r2SCAN meta-GGA run on Ag₂Mg₂TeO₆ (No. 12), temperature: 300 K finished: κ_L along a = 9.6 W/m·K, κ_lat (b axis) = 9.5 W/m·K, c-axis lattice thermal conductivity = 17 W/m·K